Computed values

At the r²SCAN level, GaIr₂LaTi (I4̄m2) shows a Re(ε) at 633 nm of 13 and an imaginary permittivity ε″ at 633 nm of 17.
At the LDA level, W2Cu (Fmmm) shows an average volume per atom of 14.1 Å³ per atom.
According to r²SCAN, C-site N (NC) (site 2 of 4) in C₃Ta₂Ti (Pmmm) (8.33% N-doped) has a mean density of states in a window of roughly ±0.4 eV centred on EF of 0.292 states/eV per atom.
According to r²SCAN+rVV10, Rb₃S₆Th₂Tl (C2/m) has a hull distance of 31 meV per atom, a cohesive energy (E_coh) of 4.78 eV atom⁻¹, a ρ of 5.07 g/cm³ and a SOC-corrected formation energy of -1.770 eV atom⁻¹.
At the r²SCAN+rVV10 with HSE06 band edges level, the H interstitial (Hᵢ) in AuKSe (Cmcm) (at the defect's most favorable μ limit) shows a formation energy in the +1 charge state with the Fermi level at the valence band maximum of 0.85 eV, a formation energy in the 0 charge state with the Fermi level at the valence band maximum of 1.89 eV and a formation energy in the -1 charge state with the Fermi level at the valence band maximum of 3.27 eV.
At the HSE06 level, a random alloy of V1.5Cr0.5WO6 (P42/mnm) shows a calculated bandgap energy of 2.19 eV.
According to r²SCAN, AlGaSi₂Sr₃ (Imm2) has a Sr 4d partial density of states at the Fermi level per eV per Sr atom of 0.36, a Ga 4s partial density of states at the Fermi level per eV per Ga atom of 0.037, a Ga 4p partial density of states at the Fermi level per eV per Ga atom of 0.21, an Al 3p partial density of states at the Fermi level per eV per Al atom of 0.20 and a Si 3p partial density of states at the Fermi level per eV per Si atom of 0.14.
At the r²SCAN level, Ag₆ClF₃Mo₂O₇ (P3m1) shows a vibrational contribution to the free energy at 50 K of 46 meV per atom, a vibrational contribution to the free energy at 100 K of 41 meV per atom, a vibrational contribution to the free energy at 200 K of 20 meV per atom, a vibrational contribution to the free energy at 298 K of -9 meV per atom, a vibrational contribution to the free energy at 600 K of -139 meV per atom and a vibrational contribution to the free energy at 1000 K of -368 meV per atom.
According to r²SCAN+rVV10, As₂Cs₂GaK (Ibam) has a Vzz at the Cs nucleus of -9.78 ×10²¹ V/m², an EFG asymmetry (Cs) of 0.63, a magnitude of the Cs quadrupole coupling constant of 0.811 MHz, a position of the highest-frequency peak in the cesium NQR spectrum of 0.166 MHz, a Vzz at the K nucleus of -3.64 ×10²¹ V/m² and an EFG asymmetry (K) of 0.62.
According to r²SCAN, magnesium orthotellurate (R3) has an elastic modulus c15 of 0.2 GPa.
According to r²SCAN, rock salt hafnium nitride has a modulus of elasticity in shear of 164 GPa and a Young's modulus of 413 GPa. In experiments on it, the shear modulus is 202 GPa (cubic) and the Young's modulus is 420 GPa (ceramic, 298 K, 5% porosity).
At the r²SCAN+rVV10 level, AgS₂Tl₃ (C2/m) shows an electron effective mass of 0.46 m_e.